Calculations on ammonium hexachloropalladate ((NH4)2PdCl6) (Fm-3m) with r2SCAN + spin-orbit coupling yield a depth of the split-off band below the valence-band maximum of 0.069 eV, a VB spin splitting of 0.00 meV, a valence-band spin-splitting coefficient α of 0.00 eV Å, a spin splitting of the conduction band of 0.00 meV and a CB spin-splitting coefficient α of 0.00 eV Å.
With r2SCAN + spin-orbit coupling, we obtain for Ba2GeS4 (Ama2) a depth of the split-off band below the valence-band maximum of 0.11 eV, a VB spin splitting of 0.00 meV, a valence-band spin-splitting coefficient α of 0.15 eV Å and a spin splitting of the conduction band of 0.00 meV.
With r2SCAN + spin-orbit coupling, we obtain for Sr8Sb5Br (I-4) a depth of the split-off band below the valence-band maximum of 0.48 eV, a VB spin splitting of 0.00 meV and a spin splitting of the conduction band of 0.00 meV.
With r2SCAN + spin-orbit coupling, we obtain for Sr2CaSe3 (P-3m1) a depth of the split-off band below the valence-band maximum of 0.40 eV, a VB spin splitting of 0.00 meV, a valence-band spin-splitting coefficient α of 0.00 eV Å, a spin splitting of the conduction band of 0.00 meV and a CB spin-splitting coefficient α of 0.00 eV Å.